LiMnV(PO4)2F2 (space group P1) by r2SCAN+U shifted to the HSE06 gap → refractive index at 589 nm (at 54° from c) 1.73, refractive index at 589 nm (at 29° from b) 1.85, refractive index at 589 nm (at 36° from c) 2.02
C3H12N12O2 (space group P-1) by r2SCAN+rVV10 shifted to the HSE06 gap → refractive index at 589 nm (at 29° from a) 1.60, refractive index at 589 nm (at 37° from b) 1.72, refractive index at 589 nm (at 53° from c) 1.92